| Compound | Space group | Case | Functional | Remark | Result |
|---|---|---|---|---|---|
| SrNiO3 (strontium nickel oxide) | P6_3mc | - | WC | - | computed minimum vertical band gap 1.474 eV |
| Na2Th8C5N18 | R-3m | (0001) face | r²SCAN | - | surface semi-local DFT ionization potential (IP) 1.99 eV; surface χ (semilocal DFT) -0.18 eV |
| Sr2AlNbO6 | Fm-3m | +1.6% uniaxial strain along [110], other dimensions held | r²SCAN+D3(BJ)-ATM | - | minimum optical phonon frequency ω_min at the Γ point (imaginary modes negative) 26.81 cm⁻¹; ⟨ε∞⟩ 4.237; long-wavelength index of refraction (isotropic average) 2.058 |
| rock salt SrPo | - | - | GGA-PBEsol | - | bulk modulus B 32 GPa |
| Sr9Cu2Zn4O14 (strontium copper zinc oxide) | C2/m | Li at the Sr position, Wyckoff position 4i (0.19, 0, 0.07) | r²SCAN with HSE06 band edges | further charges may be stable | (1−/0) level relative to the valence band maximum 1.14 eV; (1−/0) level's depth below the conduction band minimum 2.50 eV |
| Y-Co-Zn compound Y3Co2Zn9 | Immm | - | r²SCAN | - | ⟨V_Bader⟩(Y) 15.7 Å³; ⟨V_Bader⟩(Co) 16.1 Å³; ⟨V_Bader⟩(Zn) 17.6 Å³ |
| La4AuSe2S | P2/m | - | r²SCAN+rVV10 | - | stiffness matrix element C44 42.3 GPa; stiffness matrix element C55 42.4 GPa; stiffness matrix element C66 32.0 GPa; stiffness matrix element C15 -16.5 GPa; stiffness matrix element C25 19.9 GPa; stiffness matrix element C35 0.6 GPa |
| Sc2Se3 (scandium selenide) | R-3m | two-dimensional structure, thickness of 2 layers | LDA | - | surface electron affinity χ 5.16 eV |
| Sr-Pt-Zn-Al compound SrPt2ZnAl | I-4m2 | - | r²SCAN | - | bulk modulus B 100 GPa |
| VOF3 | Cmc2_1 | - | r²SCAN+rVV10 | - | overall nucleus-to-nucleus thickness of the 2D sheet 3.32 Å; interlayer spacing in the crystal 3.93 Å; shortest interlayer contact 2.83 Å |
| Li2MgAs2 | R-3m | - | r²SCAN+rVV10, harmonic | - | r2SCAN-calculated lowest optical vibrational frequency at Γ (minus sign for imaginary modes) 52 cm⁻¹; frequency of the top phonon branch at Γ at the r2SCAN level, ignoring LO-TO splitting 408 cm⁻¹; r2SCAN frequency of the softest cell-doubling mode (imaginary shown as negative) -36 cm⁻¹; r²SCAN minimum phonon frequency (negative if imaginary, otherwise set to 0) -36 cm⁻¹; ω_max (r2SCAN) 438 cm⁻¹ |
| WO3 (tungsten oxide) | P2_1/c | Sn at the W position | r²SCAN with HSE06 band edges | - | number of unpaired electrons (q = +2) 0.00; number of unpaired electrons (q = +1) 1; number of unpaired electrons (q = 0) 0.00; number of unpaired electrons (q = -1) 1; number of unpaired electrons (q = -2) 0.00 |
| MnAg4Cl6F | F-43m | - | HSE | - | computed spin-resolved band gap (one channel) 3.92 eV |
| Ca-Zr-Pd compound CaZr2Pd9 | P4/mmm | - | r²SCAN | - | mean Bader effective charge QB of Ca 1.32 e; mean Bader effective charge QB of Zr 1.81 e; mean Bader effective charge QB of Pd -0.55 e |
| Sr3ZnCoO6 (strontium zinc cobalt oxide) | C2/c | - | r²SCAN+U | - | occupation n_3d per Zn atom 9.9; DOS-weighted average of E − E_VBM over occupied Zn 3d states -4.67 eV; occupation n_3d per Co atom 6.9; DOS-weighted average of E − E_VBM over occupied Co 3d states -3.42 eV; occupation n_2p per O atom 5.2; DOS-weighted average of E − E_VBM over occupied O 2p states -1.99 eV |
| Al2InNAs2 | - | film with its surfaces parallel to the (11-20) planes, thickness ≈ 8 Å, indices referred to the ordered cell | HISS | doubtful: the k-points may have missed a band edge, or a crossing of bands | ionization potential 6.03 eV |